{"compound": "In2AlSb3", "space_group": "Imm2", "method": "PBE+D3", "cell volume V (Z = 2) [Å³]": 404.1}
{"compound": "ScYN2", "space_group": "#141", "method": "PBEsol", "unit cell volume [Å³]": 204.7, "number of atoms in the cell": 16}
{"compound": "Rb4OBr2", "space_group": "I4/mmm", "method": "r²SCAN", "volume of the unit cell (14 atoms) [Å³]": 517.0}
{"compound": "Sb2Te2S", "space_group": "#166", "method": "vdW-DF3-opt2", "conventional cell volume (hexagonal axes) [Å³]": 894.0, "number of atoms in the cell": 30}